Calculated properties

Calculations on tetragonal MgCd4S5 [I-4m2, No. 119] with optB86b-vdW yield a cell volume V of 497.0 Å³ and a number of formula units Z of 2.
Calculations on tetragonal Ti2CrC2N [I4mm, No. 107] with DFT (PBEsol) yield a cell volume V (12 atoms) of 110.2 Å³.
With DFT (PBEsol), we obtain for cubic Co3Ge [Pm-3m, No. 221] a cell volume V of 43.45 Å³ and a number of formula units Z of 1.
With DFT (PBEsol), we obtain for monoclinic Ba2Sr2SnS5 [Cm, No. 8] a cell volume V (20 atoms) of 568.7 Å³.
With SevenNet-0 (machine-learned potential), we obtain for rhombohedral Ba3Si2GeO9 [R-3m, No. 166] a cell volume V (hexagonal axes) of 568.6 Å³ and a number of formula units Z of 3.
Calculations on hexagonal NaNbO2 [P6_3/mmc, No. 194] with r2SCAN meta-GGA yield a cell volume V of 176.2 Å³ and a number of formula units Z of 4.
Calculations on monoclinic SnGe4Pb [C2, No. 5] with SevenNet-l3i5 (machine-learned potential) yield a cell volume V (24 atoms) of 602.1 Å³.
With MACE-MPA-0 (machine-learned potential), we obtain for monoclinic Ni2Se3 [P2_1/m, No. 11] a cell volume V (10 atoms) of 179.9 Å³.
Calculations on monoclinic Ba3Sr2CaPd3Ag3 [C2, No. 5] with PET-OMat-S (machine-learned potential) yield a cell volume V (Z = 2) of 753.5 Å³.
With r2SCAN meta-GGA, we obtain for hexagonal Ti2MoN3 [P-62m, No. 189] a cell volume V (6 atoms) of 58.44 Å³.
Calculations on rhombohedral NaVN2 [R32, No. 155] with r2SCAN meta-GGA yield a cell volume V (hexagonal axes, Z = 9) of 566.6 Å³.
With r2SCAN meta-GGA, we obtain for orthorhombic LiUFe4Sb4 [Cmmm, No. 65] a cell volume V of 403.0 Å³ and a number of formula units Z of 2.
With r2SCAN meta-GGA, we obtain for trigonal strontium dodecahydro-closo-dodecaborate [P31c, No. 159] a cell volume V of 490.5 Å³ and a number of formula units Z of 2.
With DFT (PBEsol), we obtain for wurtzstannite copper zinc silicon selenide a cell volume V (Z = 2) of 331.5 Å³.
With PET-OMAD-S (machine-learned potential), we obtain for MgCu2-type lanthanum dialuminide a cell volume V (Z = 8) of 517.2 Å³.
Calculations on Ag2AuIn3O6 [C2/m] with r2SCAN+rVV10 yield a cell volume V of 349.7 Å³, a number of atoms in the cell of 24 and a volume per atom of 14.57 Å³.
Calculations on BaNi2Fe2N4 [Cmmm] with r2SCAN meta-GGA yield a cell volume V (Z = 2) of 286.6 Å³.
With PET-MAD-S 1.6 (machine-learned potential), we obtain for rock-salt sodium chloride [Fm-3m, No. 225] a cell volume V of 175.8 Å³ and a number of formula units Z of 4.
Calculations on orthorhombic zinc metasilicate [Ibam, No. 72] with MACE-MPA-0 (machine-learned potential) yield a cell volume V (20 atoms) of 290.6 Å³ and a volume per atom of 14.53 Å³.
Calculations on ZnSnAsP [I212121] with r2SCAN meta-GGA yield a cell volume V (16 atoms) of 382.1 Å³.
With DFT (PBEsol), we obtain for cubic BaSrHf2O6 [Fm-3m, No. 225] a cell volume V of 568.7 Å³ and a number of formula units Z of 4.
With MACE-MPA-0 (machine-learned potential), we obtain for tetragonal CrAu4 [I4/m, No. 87] a cell volume V of 175.7 Å³, a number of formula units Z of 2 and a volume per atom of 17.57 Å³.
Calculations on trigonal V3Co2PN [P3m1, No. 156] with r2SCAN meta-GGA yield a cell volume V of 81.69 Å³ and a number of atoms in the cell of 7.
With revPBE+D3, we obtain for L21 Ni2HfAl a cell volume V (16 atoms) of 217.0 Å³.
Calculations on Mg3PdAl3SnGe [P-6] with vdW-DF3-opt2 yield a cell volume V of 169.4 Å³, a number of atoms in the cell of 9 and a volume per atom of 18.83 Å³.
Calculations on Sc3SiTe2 [Immm] with HSE06 hybrid DFT yield a cell volume V (12 atoms) of 283.7 Å³ and a volume per atom of 23.64 Å³.
With MACE-MPA-0 (machine-learned potential), we obtain for orthorhombic Al2B2N3P [Amm2, No. 38] a cell volume V of 157.8 Å³ and a number of atoms in the cell of 16.
Calculations on luzonite Ga3AlAs4 with r2SCAN meta-GGA yield a cell volume V of 182.4 Å³ and a number of formula units Z of 1.
With r2SCAN+rVV10, we obtain for tetragonal Hg32Be6GeTcSe40 [P-4, No. 81] a cell volume V (Z = 1) of 2134 Å³ and a volume per atom of 26.68 Å³.
Calculations on rhombohedral InGa6Sb5As2 [R3m, No. 160] with SevenNet-0 (machine-learned potential) yield a cell volume V (hexagonal axes, Z = 3) of 1220 Å³.
With revPBE, we obtain for cubic TaSTe [F-43m, No. 216] a cell volume V (48 atoms) of 1235 Å³ and a volume per atom of 25.72 Å³.
With r2SCAN meta-GGA, we obtain for tetragonal ordered GaP0.25As0.75 [P-4m2, No. 115] a cell volume V of 176.6 Å³ and a number of atoms in the cell of 8.